Simulation summary

ZnCoCr₃AlSe₈ in R3m | MACE-MPA-0 (machine-learned potential) (remark: not the ground state) | unit cell volume (hexagonal axes, Z = 3) 874.6 Å³
wurtzite InP in P63mc | GGA-PBE | unit cell volume 106.8 Å³ | number of formula units Z 2 | volume per atom 26.69 Å³